DFT (r2SCAN) gives RhCo6 (C2/m) an average nearest-neighbor distance at the 12-coordinate Rh site of 2.563 Å.
mBEEF predicts that NiCoTaSi3 (R3m) has a calculated bandgap energy of 0.00 eV.